{"compound": "2H-CuGaO2", "method": "r²SCAN", "elastic constant (C11) [GPa]": 261, "elastic constant (C12) [GPa]": 92.5, "elastic constant (C13) [GPa]": 106, "elastic constant (C33) [GPa]": 516, "elastic constant (C44) [GPa]": 32.8}
{"compound": "C21H30CuF6Sb", "space_group": "R3, rhombohedral", "method": "r2SCAN+rVV10", "elastic constant (C15) [GPa]": 1.6}
{"compound": "Bi3GaSe6", "space_group": "Cmc21", "method": "r2SCAN+rVV10", "elastic constant (C11) [GPa]": 89.0, "elastic constant (C12) [GPa]": 28.9, "elastic constant (C13) [GPa]": 46.0, "elastic constant (C22) [GPa]": 73.0, "elastic constant (C23) [GPa]": 36.7, "elastic constant (C33) [GPa]": 76.2}
{"compound": "Cs3VO(CO3)(O2)2", "space_group": "Cm, monoclinic", "method": "r²SCAN", "elastic constant (C44) [GPa]": 12.9, "elastic constant (C55) [GPa]": 10.8, "elastic constant (C66) [GPa]": 5.5, "elastic constant (C15) [GPa]": -0.5, "elastic constant (C25) [GPa]": -1.0, "elastic constant (C35) [GPa]": -1.1}
{"compound": "BaSr3", "space_group": "R-3m", "method": "r²SCAN", "elastic constant (C11) [GPa]": 23.4, "elastic constant (C12) [GPa]": 5.9, "elastic constant (C13) [GPa]": 2.5, "elastic constant (C33) [GPa]": 27.1, "elastic constant (C44) [GPa]": 6.2, "elastic constant (C14) [GPa]": -4.5}
{"compound": "Ba2ZnAs2", "space_group": "Cmc2_1, orthorhombic", "method": "r2SCAN+rVV10", "elastic constant (C44) [GPa]": 18.6, "elastic constant (C55) [GPa]": 26.3, "elastic constant (C66) [GPa]": 32.7}
{"compound": "CaMg3Al8", "space_group": "P3m1, trigonal", "method": "r²SCAN", "elastic constant (C11) [GPa]": 108, "elastic constant (C12) [GPa]": 46.4, "elastic constant (C13) [GPa]": 45.3, "elastic constant (C33) [GPa]": 103, "elastic constant (C44) [GPa]": 30.1, "elastic constant (C14) [GPa]": 2.9}
{"compound": "BaYCuTeSe2", "space_group": "Cmcm", "method": "r2SCAN+rVV10", "remark": "elastically unstable", "elastic constant (C11) [GPa]": 107, "elastic constant (C12) [GPa]": 31.8, "elastic constant (C13) [GPa]": 14.7, "elastic constant (C22) [GPa]": 59.1, "elastic constant (C23) [GPa]": 23.0, "elastic constant (C33) [GPa]": 86.2}
{"compound": "Nb2MoO6", "space_group": "C2/m", "method": "r2SCAN+U", "elastic constant (C46) [GPa]": 17.9}
{"compound": "AgCuFeF6", "space_group": "C2/c, monoclinic", "method": "r2SCAN+U", "elastic constant (C44) [GPa]": 15.1, "elastic constant (C55) [GPa]": 14.4, "elastic constant (C66) [GPa]": 17.9, "elastic constant (C15) [GPa]": 4.4, "elastic constant (C25) [GPa]": -8.9, "elastic constant (C35) [GPa]": -0.1}
{"compound": "ordered Mg3In0.5Ga0.5", "space_group": "C2/m, monoclinic", "method": "r²SCAN", "elastic constant (C11) [GPa]": 73.4, "elastic constant (C12) [GPa]": 31.7, "elastic constant (C13) [GPa]": 29.4, "elastic constant (C22) [GPa]": 72.8, "elastic constant (C23) [GPa]": 32.2, "elastic constant (C33) [GPa]": 75.3}
{"compound": "Ni(PF6)2", "space_group": "P-1, triclinic", "method": "r2SCAN+U+rVV10", "elastic constant (C11) [GPa]": 62.9, "elastic constant (C12) [GPa]": 18.1, "elastic constant (C13) [GPa]": 13.5, "elastic constant (C22) [GPa]": 95.2, "elastic constant (C23) [GPa]": 18.5, "elastic constant (C33) [GPa]": 42.8}